DFT results

## YHTe2 [P2_1/m, No. 11]
vdW-DF2 results
unit cell volume (Z = 2): 261.5 Å³

## yttrium scandium gallium nitride YScGaN3 [I4mm, No. 107]
PBEsol results
unit-cell volume (Z = 2): 144.5 Å³
volume per atom: 12.04 Å³

## calcium rhodium germanide Ca3Rh4Ge4 [I-43m, No. 217]
r2SCAN results
unit cell volume: 432.3 Å³
number of atoms in the cell: 22

## intermetallic NaRh3Ga2 [P6/mmm, No. 191]
r2SCAN results
unit cell volume: 101.3 Å³
number of atoms in the cell: 6

## Ge2SiP4 [P-3m1]
r2SCAN+rVV10 results
volume of the conventional unit cell (Z = 1): 136.8 Å³
volume per atom: 19.55 Å³

## Ni2Gd2GeSi [P-6m2, No. 187]
PBEsol+U results
volume of the conventional unit cell: 109.2 Å³
number of formula units Z: 1

## Ti4AsSbBi2 [P2/m, No. 10]
PET-MAD-S 1.6 (machine-learned potential) results
cell volume V: 170.5 Å³
number of atoms in the cell: 8
volume per atom: 21.32 Å³

## potassium cadmium indium telluride KCd3InTe5 [P2_13, No. 198]
HSE06 results
unit cell volume (Z = 4): 1696 Å³

## ZrCs2As2O6 [P-3m1, No. 164]
r2SCAN results
unit-cell volume (Z = 1): 205.9 Å³

## rubidium magnesium cadmium arsenide Rb2MgCdAs2 [P-4m2, No. 115]
PBEsol results
cell volume V: 169.8 Å³
number of formula units Z: 1

## Mg3K3H2F7 [P4/mmm, No. 123]
HSE06 results
unit cell volume (15 atoms): 192.9 Å³

## intermetallic BaCaFe [P2_1/m, No. 11]
PBEsol results
conventional cell volume (6 atoms): 202.4 Å³